Computed values

Formula & Symmetry & Method & Remark & Result \\
\hline
Ca$_{3}$NiIn$_{3}$Ge$_{2}$ & P$\bar{6}$2m & r2SCAN+rVV10 & - & unit cell volume 198.3 Å³; number of atoms in the cell 9; volume per atom 22.03 Å³ \\
Zn$_{3}$CdO$_{4}$ & Pm$\bar{3}$m & GGA-PBE & - & unit cell volume 89.94 Å³; number of formula units Z 1; volume per atom 11.24 Å³ \\
Ba$_{3}$TaNb$_{4}$O$_{15}$ & P4/mbm & r2SCAN meta-GGA & - & unit cell volume (46 atoms) 637.6 Å³ \\
ordered InP$_{0.5}$As$_{0.5}$ & P$\bar{4}$m2 & SevenNet-l3i5 (machine-learned potential) & - & unit cell volume (4 atoms) 112.1 Å³ \\
Pt$_{4}$AgPdGe$_{2}$ & Cm & r2SCAN meta-GGA & - & unit cell volume (Z = 2) 249.7 Å³ \\
LaPtGeN & P4/nmm & GGA-PBEsol & - & unit cell volume 137.6 Å³; number of atoms in the cell 8 \\
ordered Ta$_{1.5}$Nb$_{1.5}$Ga$_{2}$ & Amm2 & MACE-MPA-0 (machine-learned potential) & - & unit cell volume (20 atoms) 337.1 Å³ \\
Mn$_{4}$Co$_{7}$As$_{6}$ & Im$\bar{3}$m & r2SCAN meta-GGA & - & unit cell volume 457.6 Å³; number of atoms in the cell 34 \\
CaPd$_{5}$ & P6/mmm & GGA-PBE & - & unit cell volume (6 atoms) 110.4 Å³ \\
Sr$_{2}$SeH$_{2}$ & I4/mmm & GGA-PBEsol & - & unit cell volume 195.0 Å³; number of formula units Z 2 \\
Ba3La & P-6m2 & r2SCAN meta-GGA & - & unit cell volume 228.8 Å³; number of atoms in the cell 4; volume per atom 57.19 Å³ \\
Co$_{3}$O$_{2}$F$_{4}$ & Pmn2$_{1}$ & PET-OMat-S (machine-learned potential) & not the ground state & unit cell volume (Z = 2) 200.2 Å³ \\